First-principles data

formula; space group; functional; ρλ perpendicular to the c-axis [10⁻¹⁶ Ω m²]; ρ0 × λ (∥ c) [10⁻¹⁶ Ω m²]
delta′-NbN; P63/mmc; PBEsol; 23.92; 16.08
CNb; P-6m2; PBEsol; 6.527; 8.062